DFT results

compound, symmetry, system, functional, full-matrix-element hole mobility along the axis where it is largest [cm²/(V s)], "basal-plane hole mobility (tetragonal, trigonal or hexagonal crystal) [cm²/(V s)]", "μ_h along c (tetragonal, trigonal or hexagonal) [cm²/(V s)]", hole mobility weighted by the density-of-states effective mass to the power 3/2 [cm²/(V s)], hole momentum relaxation time [fs], thermopower magnitude at a hole density of 10¹⁸ cm⁻³ from the same model [μV K⁻¹]
Y2TeS2, P-3m1, carriers: holes, "PBEsol, with HSE06's band energies", 61, 53, 61, 18, 18, 370